Computed values

crystal & symmetry & method & result \\
\hline
ZnCd$_{6}$MgS$_{8}$ & P-42m & HSE06 hybrid DFT & unit cell volume 390.1 Å³; number of formula units Z 1; volume per atom 24.38 Å³ \\
tetragonal SnK$_{2}$Br$_{6}$ & P4/mnc & PBE+D3 & volume of the unit cell (Z = 2) 608.2 Å³ \\
Tl$_{10}$Cd$_{3}$Cs$_{5}$ & Amm2 & r2SCAN+rVV10 & cell volume (Z = 2) 1342 Å³ \\
Rb2YOs3O12 & R-3m & r2SCAN meta-GGA & volume of the unit cell (hexagonal axes, 54 atoms) 841.9 Å³ \\
InPt$_{4}$La$_{2}$Si$_{3}$ & P-4m2 & MACE-MPA-0 (machine-learned potential) & unit cell volume (Z = 1) 197.3 Å³ \\
ordered GeTe$_{0.5}$Se$_{0.5}$ & Cm & rev-vdW-DF2 & volume of the conventional unit cell (8 atoms) 202.7 Å³; volume per atom 25.34 Å³ \\
Ga$_{5}$Ag$_{5}$Sr$_{2}$ & Pmmm & r2SCAN meta-GGA & unit cell volume 243.6 Å³; number of formula units Z 1 \\
OsAlSr$_{2}$O$_{6}$ & Fm-3m & HSE06 hybrid DFT & unit-cell volume 457.2 Å³; number of atoms in the cell 40 \\
GaTh2N2 & P4/nmm & DFT-LDA & conventional cell volume (Z = 2) 164.6 Å³ \\
Ca$_{2}$GeAs$_{2}$ & Cmc2$_{1}$ & DFT (PBEsol) & cell volume V (Z = 4) 474.3 Å³ \\
β-Be$_{3}$N$_{2}$ & - & r2SCAN+D4 & unit cell volume 67.09 Å³; number of formula units Z 2 \\
MgHg2CdTe4 & I-42m & r2SCAN+rVV10 & unit cell volume 549.4 Å³; number of formula units Z 2 \\
Cd2SSe & P-4m2 & DFT-LDA & volume of the conventional unit cell 101.4 Å³; number of atoms in the cell 4 \\
Ga$_{3}$Co$_{2}$Mn & P4/mmm & r2SCAN meta-GGA & volume of the conventional unit cell (6 atoms) 73.92 Å³; volume per atom 12.32 Å³ \\
MgI & P6$_{3}$/mmc & r2SCAN+rVV10 & unit-cell volume (8 atoms) 291.5 Å³ \\
CuBO2 & R-3m & r2SCAN+rVV10 & cell volume (hexagonal axes) 89.52 Å³; number of formula units Z 3 \\
Sb$_{2}$POCl & P4/nmm & DFT-LDA & unit cell volume (10 atoms) 199.4 Å³; volume per atom 19.94 Å³ \\
CaRbCO$_{3}$F & P-6m2 & r2SCAN meta-GGA & unit cell volume (7 atoms) 104.7 Å³ \\
NbRh$_{2}$NaO$_{6}$ & P6$_{3}$/m & r2SCAN meta-GGA & volume of the unit cell 686.4 Å³; number of formula units Z 6 \\
monoclinic WO$_{3}$ & P2$_{1}$/c & BEEF-vdW & unit cell volume (Z = 8) 456.0 Å³; volume per atom 14.25 Å³ \\
CoSb2 & I4/mcm & MACE-MPA-0 (machine-learned potential) & unit-cell volume (Z = 4) 235.1 Å³; volume per atom 19.59 Å³ \\
Cd2HgZn3S6 & P3m1 & Stillinger-Weber (force field) & cell volume V 266.4 Å³; number of atoms in the cell 12 \\
Zn$_{4}$CrV & F-43m & r2SCAN meta-GGA & unit-cell volume (24 atoms) 339.4 Å³; volume per atom 14.14 Å³ \\
Au$_{3}$Pd$_{4}$Cr & I4/mmm & TM & conventional cell volume (Z = 2) 246.9 Å³ \\
BiRaNaTe$_{3}$ & Cmcm & r2SCAN+rVV10 & volume of the conventional unit cell (24 atoms) 846.5 Å³ \\
MoB-type WB & - & DFT (PBEsol) & cell volume 164.2 Å³; number of atoms in the cell 16 \\
VPd$_{15}$Se$_{32}$ & P-1 & r2SCAN meta-GGA & volume of the conventional unit cell 1009 Å³; number of formula units Z 1 \\
akimotoite (MgSiO$_{3}$) & R-3 & HSE06 hybrid DFT & unit cell volume (hexagonal axes, 30 atoms) 262.1 Å³ \\
Be2Pb2AsP3 & C2 & r2SCAN+rVV10 & volume of the conventional unit cell 340.5 Å³; number of formula units Z 2 \\
InAlSb2 & P3m1 & DFT (PBEsol) & cell volume (4 atoms) 127.4 Å³ \\
Zr2NiAs & P21/m & r2SCAN meta-GGA & cell volume 149.0 Å³; number of formula units Z 2 \\
PbAg$_{2}$SiS$_{4}$ & I-42m & r2SCAN+rVV10 & unit cell volume (Z = 2) 342.4 Å³; volume per atom 21.40 Å³ \\